Calculated properties

Q: What does r2SCAN give for AuPt2Ca2 (C2/c, monoclinic)?
A: The electric field gradient V_zz at Ca is 1.90 ×10²¹ V/m², the (V_xx − V_yy)/V_zz at the Ca site is 0.60, the Ca NQCC (absolute value) is 1.88 MHz and the max. NQR freq. (Ca) is 0.387 MHz.

Q: What does r²SCAN+rVV10 give for TlRbS (P3m1, trigonal)?
A: The electric field gradient V_zz at S is -2.30 ×10²¹ V/m², the (V_xx − V_yy)/V_zz at the S site is 0.00, the S NQCC (absolute value) is 3.85 MHz and the max. NQR freq. (S) is 1.93 MHz.

Q: What does r2SCAN give for Cu5Ni6As (Immm, orthorhombic)?
A: The electric field gradient V_zz at As is -3.80 ×10²¹ V/m², the (V_xx − V_yy)/V_zz at the As site is 0.00, the As NQCC (absolute value) is 28.6 MHz and the max. NQR freq. (As) is 14.3 MHz.

Q: What does r²SCAN+rVV10 give for Sn3SrS4 (Pm, monoclinic)?
A: The electric field gradient V_zz at Sr is -3.74 ×10²¹ V/m², the (V_xx − V_yy)/V_zz at the Sr site is 0.91, the Sr NQCC (absolute value) is 27.6 MHz and the max. NQR freq. (Sr) is 4.27 MHz.

Q: What does r2SCAN give for AgZnGa2 (C2/c)?
A: The electric field gradient V_zz at Ag is -5.63 ×10²¹ V/m², the (V_xx − V_yy)/V_zz at the Ag site is 0.23, the electric field gradient V_zz at Zn is -3.51 ×10²¹ V/m², the (V_xx − V_yy)/V_zz at the Zn site is 0.70, the Zn NQCC (absolute value) is 10.3 MHz and the max. NQR freq. (Zn) is 2.88 MHz.

Q: What does r2SCAN give for In2Zn3Au8 (Cmmm, orthorhombic)?
A: The electric field gradient V_zz at In is -9.30 ×10²¹ V/m², the (V_xx − V_yy)/V_zz at the In site is 0.56, the In NQCC (absolute value) is 174 MHz and the max. NQR freq. (In) is 28.2 MHz.

Task: estimate the r2SCAN result for Sc8P3NS3 (R-3m, rhombohedral).
Answer: electric field gradient V_zz at P 0.67 ×10²¹ V/m², (V_xx − V_yy)/V_zz at the P site 0.88, electric field gradient V_zz at N 0.27 ×10²¹ V/m², (V_xx − V_yy)/V_zz at the N site 0.00, N NQCC (absolute value) 0.136 MHz and max. NQR freq. (N) 0.102 MHz

Q: What does r2SCAN give for RuNi2ScB (P4/mmm, tetragonal)?
A: The electric field gradient V_zz at Sc is 2.27 ×10²¹ V/m², the (V_xx − V_yy)/V_zz at the Sc site is 0.00, the Sc NQCC (absolute value) is 12.1 MHz, the max. NQR freq. (Sc) is 2.59 MHz, the electric field gradient V_zz at Ni is 1.26 ×10²¹ V/m² and the (V_xx − V_yy)/V_zz at the Ni site is 0.97.